Simulation summary

Bi2ScSbS6 (P1) was studied in DFT-r2SCAN, where its cell volume equals 529.5 Å³ and its number of formula units Z equals 2. Sc4AlN4 (I4/mmm) was studied in DFT-r2SCAN, where its cell volume (18 atoms) equals 214.4 Å³. C9H13N5S2 (P-1) was studied in r2SCAN+rVV10, where its cell volume V equals 546.4 Å³ and its number of atoms in the cell equals 58. GeY2S4 (I-4m2) was studied in PET-OMat-S (machine-learned potential), where its cell volume V equals 333.5 Å³, its number of atoms in the cell equals 14 and its volume per atom equals 23.82 Å³. ordered Sr2InAu3Sn3.5Ge0.5 (I-42m) was studied in DFT-PBEsol, where its unit cell volume equals 989.9 Å³ and its number of atoms in the cell equals 40. Within DFT-r2SCAN, Na5BrI4 (I4/mmm) is found to have a conventional cell volume of 647.3 Å³, a number of atoms in the cell of 20 and a volume per atom of 32.37 Å³. Ba2MnFeO6 (Amm2) was studied in r2SCAN+U, where its cell volume equals 522.0 Å³ and its number of atoms in the cell equals 40. Within DFT-PBEsol, CsI2F (P4/mmm) is found to have a volume of the unit cell of 149.4 Å³, a number of atoms in the cell of 4 and a volume per atom of 37.36 Å³. InZnTi4C2 (P-6m2) was studied in MACE-MPA-0 (machine-learned potential), where its volume of the conventional unit cell equals 116.7 Å³, its number of atoms in the cell equals 8 and its volume per atom equals 14.59 Å³. Mo4Nb3Ta (Pmm2) was studied in PET-OMAD-S (machine-learned potential), where its unit cell volume equals 133.3 Å³ and its number of formula units Z equals 1. Hf2CTa (Imm2) was studied in DFT-r2SCAN, where its cell volume V (Z = 2) equals 132.5 Å³. Within DFT-r2SCAN, InAg (P-6m2) is found to have a unit cell volume (2 atoms) of 41.13 Å³. W3Ge2 (C2/m) was studied in DFT-r2SCAN, where its cell volume equals 2314 Å³ and its number of formula units Z equals 30. Ba3As2O8 (R-3m) was studied in rSCAN, where its unit cell volume (hexagonal axes, 39 atoms) equals 614.9 Å³ and its volume per atom equals 15.77 Å³. Within SevenNet-0 (machine-learned potential), Ge2Si9C (P3m1) is found to have a volume of the unit cell of 231.2 Å³ and a number of formula units Z of 1. Within B1WC, BeS (P42/mnm) is found to have a cell volume V (Z = 4) of 118.2 Å³ and a volume per atom of 14.77 Å³. IrLaCa2Ba (P4/mmm) was studied in optB88-vdW, where its unit cell volume (5 atoms) equals 181.4 Å³. Within DFT-r2SCAN, half-Heusler SnNiTi is found to have a volume of the conventional unit cell (Z = 4) of 205.9 Å³. Ni2PdPtGe4 (Pm) was studied in MACE-MPA-0 (machine-learned potential), where its unit-cell volume equals 122.1 Å³ and its number of formula units Z equals 1. Within DFT (LDA), Pt2CrV (P4/mmm) (remark: doubtful) is found to have a cell volume V of 53.00 Å³ and a number of formula units Z of 1. Cu2CdGeSe4 (Pmn21) was studied in r2SCAN+rVV10, where its cell volume equals 364.2 Å³ and its number of formula units Z equals 2. Within PBEsol+D3(BJ), SnSi3C4 (P-43m) is found to have a unit cell volume of 92.14 Å³ and a number of formula units Z of 1. Within DFT-PBE, B1 ZrN is found to have a volume of the conventional unit cell (Z = 4) of 97.41 Å³. InLiRbCsH6 (P3m1) was studied in PET-OMat-S (machine-learned potential), where its cell volume V (10 atoms) equals 175.5 Å³. ThCs2Cl6 (Fm-3m) was studied in DFT-PBEsol, where its cell volume (36 atoms) equals 1222 Å³. Within DFT-r2SCAN, Au3InBi2 (I4/mmm) is found to have a cell volume V of 297.4 Å³ and a number of atoms in the cell of 12. Within DFT-r2SCAN, KRbTeO3 (P-3) is found to have a volume of the unit cell of 255.5 Å³, a number of formula units Z of 2 and a volume per atom of 21.29 Å³. Sc4InN5 (I4/m) was studied in DFT-PBEsol, where its cell volume equals 229.5 Å³, its number of formula units Z equals 2 and its volume per atom equals 11.47 Å³. Within GFN1-xTB (tight binding), Ga4N3Sb (P3m1) is found to have a volume of the unit cell (Z = 1) of 127.5 Å³. Within MACE-MPA-0+D3(BJ) (machine-learned potential), ordered BaAgBiSe2.5S0.5 (Pm) is found to have a cell volume (12 atoms) of 336.4 Å³. Within r2SCAN+rVV10, Ru2La4I (R-3m) is found to have a cell volume V (hexagonal axes) of 656.2 Å³ and a number of formula units Z of 3. Within DFT (LDA), MoV3 (P4/mmm) is found to have a cell volume (Z = 1) of 52.53 Å³.